DFT results

| Crystal | Space group | Functional | Result |
|---|---|---|---|
| GeC | P-6m2 | GFN1-xTB (tight binding) | unit cell volume (Z = 2) 51.63 Å³; volume per atom 12.91 Å³ |
| trigonal TaNbGe | P3m1, trigonal | rVV10 | unit cell volume (3 atoms) 56.81 Å³; volume per atom 18.94 Å³ |
| rhombohedral CdZn6Se7 | R3m, rhombohedral | r2SCAN+D3(BJ) | unit cell volume (hexagonal axes, 42 atoms) 972.6 Å³ |
| rhombohedral Li8CeO6 | R-3, rhombohedral | DFT-PBE | conventional cell volume (hexagonal axes) 455.1 Å³; number of atoms in the cell 45; volume per atom 10.11 Å³ |